compound	space group	theory	result
intermetallic LiNbRhTl	#216	GGA-PBEsol	conventional cell volume (Z = 4) 251.8 Å³
Tl2Zr(BO3)2	#166	r²SCAN	conventional cell volume (hexagonal axes, Z = 3) 476.5 Å³; volume per atom 14.44 Å³